DFT results

formula & symmetry & system & lab value & functional & remark & computed band gap [eV] \\
\hline
Pb4O2SBr2(010) surface & C2/m & 6.1 Å thick & - & HISS & - & 2.47 \\
Ba3PtSe2 & Immm & - & - & HSE06 & - & 2.64 \\
PtLuLiGe & F-43m & lattice fixed to that of LiLuNiGe & - & HSEsol & - & 1.58 \\
AlPd2Nb & P4/mmm & - & - & HSE12s & - & 0.00 \\
Cu2YbNaF8 & I422 & - & - & HSE06 & - & 5.23 \\
Ba3WO6 & P-1 & - & - & HSE06 & - & 4.28 \\
GaInAg2Y4 & R-3m & - & - & r2SCAN & - & 0.00 \\
PaK3F7 & Cm & - & - & r2SCAN & - & 1.39 \\
FeTlSe2 & C2/m & - & band gap 0.68 eV (electrical conductivity vs temperature) & HSE06 & - & 1.67 \\
Cd3Hg2Au2Rh2 & Cmmm & - & - & PBEsol & - & 0.00 \\
Tl2MoCl2F4 & C2/m & - & - & HSE06 & - & 2.46 \\
Li6BiSb & P4/mmm & - & - & HSE06@PBE & - & 0.84 \\
C12H16CdN2O8 & C2/m & - & - & HSE06 & - & 4.88 \\
Ni2CuSn4 & R-3m & - & - & HSE06 & - & 0.00 \\
Al2GaLa2Ge & P-6m2 & +0.5% equibiaxial strain in (0001) & - & HISS+SOC & - & 0.00 \\
ScYGeO5 & C2/c & - & - & HSE06 & - & 5.35 \\
YbHgO2 & R-3m & - & - & HSE06 & - & 0.00 \\
Sn7Fe7F34 & C2/m & lattice fixed to that of Fe7Pb7F34 & - & PBEsol0 & doubtful: the cell isn't fully relaxed & 2.25 \\
GeH4 (monogermane) & C2/c & - & - & HSE06 & - & 2.01 \\
AgRb2I & P4/mmm & - & - & DD-r2SCANH with spin-orbit coupling & - & 2.76 \\
BeCd3S4 & I-42m & +2% uniaxial strain along [110], other dimensions held & - & TASK & - & 3.07 \\
K4Na3LiS2Se2 & Fmm2 & - & - & r2SCAN & - & 2.96 \\
Cr2Na3H9 & P-3m1 & - & - & HSE06 & - & 4.74 \\
Ni2BaSbAs & I4mm & - & - & HSE06 & - & 0.00 \\